crystal	space group	functional	remark	total magnetic moment [μB per formula unit]
Mg₆RuO₈	Fm3̄m	r2SCAN	-	0.00
K₅AuCl₄	C2/m	r2SCAN+rVV10	-	0.00
LaPtP	I4₁md	r2SCAN	-	0.00
Sr₂MnFeO₆	P6₃/mmc	r2SCAN+U	the magnetic order is undecided	0.00
Cr2SnC	R3m	HISS	another spin order may be lower	6.50
Mg4Hg11CrSe16	I-42m	r2SCAN+rVV10	the magnetic order is undecided	3.99
CrAsTe4	P2/m	r2SCAN+rVV10	-	0.00
TiCoIn₅	P4/mmm	r2SCAN	-	0.00